Computed values

Q: What does r2SCAN+rVV10 give for As4K4Ra2Sn (P63)?
A: The net magnetisation per formula unit is 0.00 μB.

Q: What does r2SCAN+rVV10 give for CsCl-type GaRu?
A: The net magnetisation per formula unit is 0.00 μB.

Task: estimate the r2SCAN result for Ag8Ga7MnO8S8 (P1) (remark: the magnetic order is undecided).
Answer: net magnetisation per formula unit 4.00 μB

Task: estimate the PW91 result for rock salt cerium monotelluride.
Answer: net magnetisation per formula unit 1.14 μB

Q: What does r2SCAN give for calcium scandate (Cmcm)?
A: The net magnetisation per formula unit is 0.00 μB.

Q: What does HSEsol give for Heusler Co2FeGe (Fm-3m)?
A: The net magnetisation per formula unit is 6.0 μB.

Q: What does r2SCAN give for NaFeHf2F11 (C2/m) (remark: another spin order may be lower)?
A: The net magnetisation per formula unit is 4.00 μB.

Q: What does PBEsol give for Co2FeNi3 (P4mm) (remark: another spin order may be lower)?
A: The net magnetisation per formula unit is 7.65 μB.

Task: estimate the r2SCAN+rVV10 result for FeLiSe2 (Pc).
Answer: net magnetisation per formula unit 0.00 μB

Q: What does PBEsol give for NaPb2TbTl4 (I4/mmm) (remark: 4f moments left out)?
A: The net magnetisation per formula unit is 0.00 μB.

Q: What does PBE give for Co3Cu3O8 (R-3m) (remark: other calculations of this phase find no net moment)?
A: The net magnetisation per formula unit is 3.84 μB.

Q: What does r2SCAN+rVV10 give for HgCd4S5 (R3m)?
A: The net magnetisation per formula unit is 0.00 μB.

Q: What does r2SCAN give for Ti3In (Pm-3n) (remark: the magnetic order is undecided)?
A: The net magnetisation per formula unit is 0.00 μB.

Q: What does r2SCAN+rVV10 give for As2Au3Cs2Rb (R-3m)?
A: The net magnetisation per formula unit is 0.00 μB.

Q: What does r2SCANh give for PReSi (P3m1)?
A: The net magnetisation per formula unit is 0.00 μB.

Q: What does PBEsol give for MnNi2 (P21/m)?
A: The net magnetisation per formula unit is 0.00 μB.